Simulation summary

When Ga2 Hg1 Te4 [I-4] (lattice parameters set to HgIn<sub>2</sub>Te<sub>4</sub> values) is calculated with r²SCAN, the calculated energy band gap is 1.01 eV.
When FrH [Pm-3m] is calculated with r²SCAN+rVV10, the ρ<sub>calc</sub> is 6.35 g/cc and the E<sub>hull</sub> (compound itself excluded from the hull) is 10 meV atom⁻¹.